formula; symmetry; theory; log moment slope with log volume; hydrostatic bulk modulus [GPa]
VAgAu₂; P4/mmm; r2SCAN; 0.98; 129